Calculated properties

Task: estimate the HSE06 result for AgCrBr4 in P2/m.
Answer: calculated bandgap energy 1.68 eV

Task: estimate the r²SCAN with spin–orbit coupling result for hole transport in La2O2Te in I4/mmm.
Answer: (PF/τ)_max (300 K) 30 ×10¹⁰ W/(m K² s), (PF/τ)_max (600 K) 71 ×10¹⁰ W/(m K² s) and (PF/τ)_max (900 K) 100 ×10¹⁰ W/(m K² s)

Q: What does r²SCAN give for NbCr2C2 in R-3m (+1.5% strain along [1-100], no Poisson relaxation)?
A: The avg. NN distance rNN is 2.013 Å, the minimum first-shell distance around Cr is 1.957 Å and the distance from Cr to its farthest first-shell neighbor is 1.963 Å.

Task: estimate the r²SCAN result for Ba2Rh5Si4 in Fmmm.
Answer: imaginary part of the interband dielectric function at 0.5 eV 63, imaginary part of the interband dielectric function at 0.75 eV 24, imaginary part of the interband dielectric function at 1 eV 17, imaginary part of the interband dielectric function at 1.25 eV 18, imaginary part of the interband dielectric function at 1.5 eV 18 and imaginary part of the interband dielectric function at 2 eV 13